Simulation summary

Within r²SCAN, Mn2CrTaHfSiH3 (Cm) is found to have a net magnetic moment μ of 0.0 μB per atom.

Within GGA-PBEsol, ZnLiSBr (P3m1) is found to have an effective mass of electrons of 0.21 m_e.

a Nb3B2(100)/NbP(101) stack was studied in r2SCAN+rVV10, where its interfacial work of separation equals 4.79 J m-2, its smallest cross-interface atomic separation equals 2.35 Å and its contact potential across the interface equals -0.59 eV.

BaCuSe2O6 (C2/c) was studied in r²SCAN, where its effective hole mass parallel to b equals 36 m_e and its hole effective mass at 5 degrees from the crystallographic a direction equals 38 m_e.